Compound; Space group; System; Theory; Remark; Result
Rb2SnMg2Te4; C2/m; -; GGA-PBEsol; -; average volume per atom 35 Å³/atom
LiLaPdSn; F-43m; -; r2SCAN with spin–orbit coupling; -; r2SCAN-calculated gap including spin-orbit effects 0.30 eV
Sc2FeC2; C2/m; -; r²SCAN; -; average volume per atom 13 Å³/atom
Ni5TlAs; P4/mmm; lattice parameters set to Ni5AlAs values; GGA-PBEsol; -; "R at 589 nm 62.53 %; n(589 nm) 2.238; extinction coefficient at 589 nm 3.661; n(193 nm) 1.961; extinction coefficient at 193 nm 1.623"
Tl2SnF6; P-3m1; holes; HSE06 with spin–orbit coupling; -; "maximum PF/τ at 300 K 46 ×10¹⁰ W/(m K² s); maximum PF/τ at 600 K 58 ×10¹⁰ W/(m K² s); maximum PF/τ at 900 K 63 ×10¹⁰ W/(m K² s)"
RbOsH2Br8; P-1; -; r2SCAN+rVV10; -; energy separation to the next valence band of the same spin 0.01 eV
Y2RhIn; P4/mmm; -; r²SCAN; -; "mean Bader basin volume V_Bader of Y 16.4 Å3; mean Bader basin volume V_Bader of Rh 27.6 Å3; mean Bader basin volume V_Bader of In 33.1 Å3"
SrTi4O8; P-1; (100) facet, top layer 2 O, then 2 Ti, from the bulk band edges; r2SCAN+U; -; surface EA 4.4 eV
HfZrO4; Pc; (V_O–Y_Zr) defect complex, modeled as an ordered alloy; HSE; -; "net spin moment at charge +2 1 Bohr magnetons; net spin moment at charge +1 0 Bohr magnetons; net spin moment at charge 0 1 Bohr magnetons; net spin moment at charge -1 0 Bohr magnetons; net spin moment at charge -3 0 Bohr magnetons"
Ca2PdAuN; P4/mmm; -; r²SCAN; -; "real part of the relative permittivity at 633 nm 7.6; imaginary dielectric function ε_2(633 nm) 16"
amorphous Ta0.9La0.1O2.4 on Si; -; -; r2SCAN with hybrid band edges; "a learned potential made the glass; this method failed its lab check"; "conduction band offset (Ta0.9La0.1O2.4 relative to Si) 0.774 eV; valence band offset (barrier for holes) 3.682 eV"
PdSiSe3; C2/m; holes; r2SCAN with spin–orbit coupling; The undoped crystal's own electrons and holes change the coefficient by 10 μV/K or more up to 10¹⁸ per cm³ at 900 K, and the second set's often at heavier doping and lower temperature too. Those values hang on the gap, and on giving electrons and holes the same relaxation time. r2SCAN usually makes a gap too narrow; "thermoelectric power (TEP) at 600 K with doping of 1e+18 per cubic centimetre 736 uV/K; thermoelectric power (TEP) at 600 K with doping of 1e+19 per cubic centimetre 538 uV/K; thermoelectric power (TEP) at 600 K with doping of 1e+20 per cubic centimetre 344 uV/K; thermoelectric power (TEP) at 600 K with doping of 1e+21 per cubic centimetre 171 uV/K"